We ran r2SCAN+rVV10 on palladium selenide (Pd2Se3) in Cmcm and found that its cell volume (20 atoms) is 454.8 Å³.
When Zr6C2PN in R3 is calculated with PBE, the cell volume (hexagonal axes) is 491.9 Å³ and the number of atoms in the cell is 30.
We ran PBEsol+D3(BJ)+U on CdZnSSe in P3m1 and found that its cell volume is 88.99 Å³ and its number of formula units Z is 1.
When Heusler Ni2HfAl in Fm-3m is calculated with r²SCAN, the cell volume is 220.6 Å³ and the number of atoms in the cell is 16.